Simulation summary

With hybrid DFT (HSE06), we obtain for Co2HfSi2 (I4/mmm) (+1.2% shear strain between [100] and [001]) a lowest optical phonon frequency at Γ (imaginary shown as negative) of 139.7 cm^-1. With DFT (r2SCAN), we obtain for thortveitite-type Sc2Ge2O7 a calculated minimum direct band gap of 5.168 eV. With PBEsol+DMFT, we obtain for triclinic Au3CuNi2Pt6Ir4 (P1) (same cell size and shape as Co4Pt6Ni2CuAu3) a largest lasting magnetic moment of any d shell in the paramagnetic regime of 0.174 μB, a largest instantaneous d-shell magnetic moment of 1.040 μB and a m*/m_band of 1.110. With MACE-MPA-0 (machine-learned potential), we obtain for orthorhombic AlGa4As3Sb2 (Imm2) (under 0.5 GPa) a cell volume per atom of 25.7 Å³ per atom. With N12, we obtain for monoclinic NaAsS2 (C2/c) a lowest optical phonon frequency at Γ (imaginary shown as negative) of 25.92 cm^-1, a ⟨ε_∞⟩ of 6.496 and a direction-averaged n(0) of 2.549. Calculations on CuHgTeBr (Pmma) with HSE06+D3 yield a cell volume per atom of 27.9 Å³ per atom. Calculations on orthorhombic IrCoCrW (Pmmm) with DFT (r2SCAN) yield an electronic density of states N(E_F) with SO coupling of 0.76 per eV per atom and a spin-orbit-corrected cohesive energy E_coh of 5.53 eV/atom. Calculations on tetragonal Sn2Nb5Ge (I4/mcm) with DFT (r2SCAN) yield a Fermi-level DOS projected onto Nb 4d orbitals (per eV per Nb atom) of 0.73, a Fermi-level DOS projected onto Sn 5s orbitals (per eV per Sn atom) of 0.014, a Fermi-level DOS projected onto Sn 5p orbitals (per eV per Sn atom) of 0.14, a Fermi-level DOS projected onto Ge 4s orbitals (per eV per Ge atom) of 0.015 and a Fermi-level DOS projected onto Ge 4p orbitals (per eV per Ge atom) of 0.080. Calculations on cubic Hg2K6O (Fm-3m) with DFT (r2SCAN) yield a real permittivity ε′ at 633 nm of -3.2 and an Im(ε) at 633 nm of 1.5. With DFT (r2SCAN), we obtain for TiFeRh4Zn2 (P4/mmm) an imaginary dielectric function ε_2 (interband only) at 3 eV of 25 and an imaginary dielectric function ε_2 (interband only) at 5 eV of 7.6. With hybrid DFT (HSE06), we obtain for rhombohedral Hf4Y3LaO14 (R-3m) (biaxially strained by -1.5% in the (0001) plane) a strain perpendicular to the (0001) plane of 1.120 %. With GFN1-xTB (tight binding), we obtain for C (Cmcm) an energy per atom referenced to the C2/m structure of 80.99 meV/atom. Calculations on monoclinic ScLaRb2S4 (P2/m) with r2SCAN+rVV10 yield a calculated band gap E_g of 2.33 eV. With DFT (r2SCAN), we obtain for a (001)-oriented surface of double perovskite TaAlCa2O6 (terminated by 2 O over AlTa, from the bulk band edges) a surface ionization energy of 6.68 eV. With r2SCAN shifted to the HSE06 gap, we obtain for trigonal V2PuK3O8 (P-3m1) a calculated absorption edge offset above E_g of 0.09 eV, an absorption threshold for vertical transitions at α = 10 μm⁻¹ of 2.44 eV, an α at 589 nm (direct transitions only) of 0.00 per μm and an ideal solar conversion efficiency of a 0.5 micron thick PV cell without phonon-assisted absorption of 15.7 %. With r2SCAN with spin–orbit coupling, we obtain for Mn6CoRu5 (Immm) a magnetization due to electron spin of 1.46 T.